Simulation summary

GGA-PBEsol run on Sc₃Co₄Zn (R3̄m) finished: average DOS within approximately ±0.2 eV of the Fermi level = 0.511 states/eV per atom
r2SCAN+rVV10 run on C34H20CaO8 (P-1) finished: theoretical VBM–CBM gap = 2.74 eV